First-principles data

crystal  symmetry  functional  volumetric mass density [g cm⁻³]  energy relative to competing phases [meV per atom]  cohesive energy E_c [eV atom⁻¹]  density of states at the Fermi level [per eV per atom]
CaLa3Ir8  R3m  r2SCAN  14.71  5  6.61  0.82